Calculated properties

IrNi₂Pt (space group P4/mmm, #123)
functional: r2SCAN+SOC
Ni orbital moment for magnetization along the c axis: 0.039 Bohr magnetons